| Formula | Symmetry | Theory | Result | experiment |
|---|---|---|---|---|
| tetragonal CsLi2I3 | P-4m2 | HSE06 | calculated minimum direct band gap 5.05 eV | - |
| orthorhombic BaSiO3 | Cmc21 | HSE06 | calculated minimum direct band gap 5.79 eV | - |
| Au2Se | Pn-3m | HSE06 | calculated minimum direct band gap 2.81 eV | - |
| monoclinic ordered RbIn0.5Ga0.5H2 | C2/m | HSE06 | calculated minimum direct band gap 1.54 eV | - |
| trigonal BiMnTe2I | P3m1 | HSE06 | calculated minimum direct band gap 1.93 eV | - |
| monoclinic BaPtI6 | C2/c | HSE06 | calculated minimum direct band gap 1.57 eV | - |
| monoclinic RbGeBr3 | Pc | HSE06 | calculated minimum direct band gap 2.51 eV | - |
| filled skutterudite ThFe4P12 | - | HSE06 | calculated minimum direct band gap 1.26 eV | - |
| CaCuN | P42/mmc | HSE06 | calculated minimum direct band gap 1.43 eV | - |
| orthorhombic TlI3 | Pnma | HSE06 | calculated minimum direct band gap 2.30 eV | - |
| trigonal Ca2SnCl6 | P-31m | HSE06 | calculated minimum direct band gap 4.47 eV | - |
| orthorhombic UTiO5 | Pbcm | HSE06+D3 | calculated minimum direct band gap 2.74 eV; mass density 6.72 g/cm3; decomposition energy (negative if stable) 158 meV per atom | - |
| orthorhombic RbSnBr3 | Pna21 | HSE06 | calculated minimum direct band gap 1.70 eV; calculated Eg^SOC 1.49 eV | - |
| monoclinic Co3MnS4 | Pm | r2SCAN | calculated minimum direct band gap 0.63 eV | - |
| triclinic Cd2Al2Te5 | P1 | HSE06 | calculated minimum direct band gap 2.36 eV | - |
| rhombohedral Tl3In3Se2S4 | R-3m | HSE06 | calculated minimum direct band gap 1.64 eV | - |
| rhombohedral TlScS2 | R3m | HSE06 | calculated minimum direct band gap 2.81 eV; mass density 5.57 g/cm3; decomposition energy (negative if stable) 13 meV per atom | - |
| trigonal Mo2CF2 | P-3m1 | HSE06 | calculated minimum direct band gap 0.91 eV | - |
| tetragonal RbInTe2 | I4/mcm | HSE06 | calculated minimum direct band gap 2.17 eV; calculated Eg^SOC 1.58 eV | - |
| UTeO6 | P21/c | HSE06+D3 | calculated minimum direct band gap 3.46 eV; mass density 6.82 g/cm3; decomposition energy (negative if stable) 36 meV per atom | - |
| ScAlO3 | R3c | HSE06 | calculated minimum direct band gap 6.80 eV | - |
| orthorhombic BaPbHf2S6 | Pmn21 | HSE06 | calculated minimum direct band gap 2.02 eV; calculated Eg^SOC 1.81 eV | - |
| orthorhombic BiCl3 | Cmcm | HSE06+D3 | calculated minimum direct band gap 3.93 eV; mass density 5.37 g/cm3 | BiCl3 (phase not stated): density 4.7 g/cm³ (298 K) |
| CsPb2Br4Cl | I4/mcm | HSE06 | calculated minimum direct band gap 4.32 eV | - |
| rhombohedral CaSb2F12 | R-3 | r2SCAN+rVV10 | calculated minimum direct band gap 5.83 eV | - |
| Nb9O21(PO4) | C2 | r2SCANh | calculated minimum direct band gap 3.74 eV; mass density 4.52 g/cm3 | - |
| trigonal GeO2 | P-31m | HSE06 | calculated minimum direct band gap 5.69 eV | GeO2 (rutile, P42/mnm): optical gap 5.35 eV (direct-allowed transition) |
| orthorhombic RaSrI4 | Pmn21 | HSEsol | calculated minimum direct band gap 4.20 eV; mass density 5.51 g/cm3; decomposition energy (negative if stable) 19 meV per atom | - |
| orthorhombic RbKSe3 | Cmc21 | HSE06 | calculated minimum direct band gap 1.60 eV | - |
| trigonal CaMg4CdP4 | P-3m1 | HSE06 | calculated minimum direct band gap 2.39 eV | - |
| trigonal KCaBiI6 | P312 | HSE06 | calculated minimum direct band gap 3.61 eV | - |
| monoclinic Bi2MnS4 | C2/m | HSE06 | calculated minimum direct band gap 2.12 eV | - |